Simulation summary

Compound  Space group  Case  Functional  Surface energy [J/m^2]
Cs2UO2(NO3)4  P21/c  (101) surface  r2SCAN+rVV10  0.27